First-principles data

* CdZn3Se2Te2 [P3m1], (11-20) surface plane, film thickness 4.2 Å: r2SCAN γ_surf 0.20 J/m^2
* K3IrF7 [Cm]: r2SCAN minimum Ir–F interatomic distance 1.93 angstrom, minimum K–F interatomic distance 2.55 angstrom
* CaRhZnGe2 [I-4m2]: r2SCAN minimum Rh–Ge interatomic distance 2.49 angstrom, minimum Zn–Ge interatomic distance 2.49 angstrom, minimum Ca–Ge interatomic distance 3.18 angstrom
* Ti2Nb3Co4CuGe5 [C2]: HSE06 calculated band gap 1.40 eV
* Ba3PtS2 [Immm], calculated at 600 K: r2SCAN+rVV10 median mean free path of heat-carrying phonons 17 nm, median group velocity vg of the heat carriers 1.6 km/s, τ_median of heat-conducting phonons 11 ps
* ZnHg2Te3 [Cmc21]: Stillinger-Weber (force field) transverse elastic wave velocity in the polycrystal 1.472 km/s, θD from elastic constants 155.4 K
* Rb5SbS4Br2 [Amm2]: r2SCAN+rVV10 formation energy relative to the convex hull 55 meV per atom, cohesive energy Ec 3.18 eV atom⁻¹, ρ 3.13 g cm⁻³, SOC-corrected formation energy -1.328 eV atom⁻¹
* LaPt2P2 [P4/nmm]: r2SCAN optical absorption per unit volume of a small spherical particle in water between 400 and 700 nm 14 μm²/μm³, optical absorption per unit volume of a small spherical particle in water between 700 and 1350 nm 7.4 μm²/μm³